First-principles data

PBE+D2 run on orthorhombic As2O3 (Fdd2), free-standing 2D crystal, layer count 2 finished: cleaving energy = 0.21 J/m^2
r2SCAN+rVV10 run on hexagonal MoTe2, free-standing 2D crystal, 1 layer thick finished: cleaving energy = 0.36 J/m^2
LDA run on rhombohedral YKF2I2 (R3m), free-standing 2D crystal, layer count 2 finished: cleaving energy = 0.64 J/m^2
PET-MAD-S 1.6+D3(BJ) (machine-learned potential) run on monoclinic MoW2S4Se2 (Cm), free-standing 2D crystal, 1 layer thick finished: cleaving energy = 0.48 J/m^2